{"compound": "trigonal AuSb8", "space_group": "P-3m1, trigonal", "method": "r2SCAN, from the optical spectrum", "ħω_p (Drude) [eV]": 4.07}